DFT results

Ca2ZnSnO5 in Cmc21
functional: r2SCAN meta-GGA
m_e*: 0.34 m₀

Cs2MnO4 in Pnma
functional: r2SCAN+U
m_e*: 6.40 m₀

Rh4As4SeS3 in R3
functional: GGA-PBEsol
remark: doubtful
m_e*: 0.49 m₀

Zn2CoWO6 in R3
functional: r2SCAN+U
m_e*: 1.80 m₀

K3PrTb2Se6 in C2/m
functional: r2SCAN+rVV10
m_e*: 0.53 m₀

cadmium cyanamide in I-4m2
functional: r2SCAN meta-GGA
m_e*: 0.70 m₀

C12H8AuN5O3 in C2
functional: rVV10
m_e*: 3.93 m₀

IrPTe in Pca2_1
functional: r2SCAN meta-GGA
m_e*: 0.66 m₀

K2ScInO4 in P-3m1, (1,1) superlattice
functional: mBJ
m_e*: 0.65 m₀

C9H12N2O4 in P2_1
functional: r2SCAN+rVV10
m_e*: 5.10 m₀

Ag4Cl2IBr in Aem2
functional: r2SCAN meta-GGA
m_e*: 0.26 m₀

K2HgTiSe4 in I-42m
functional: GGA-PBEsol
m_e*: 1.93 m₀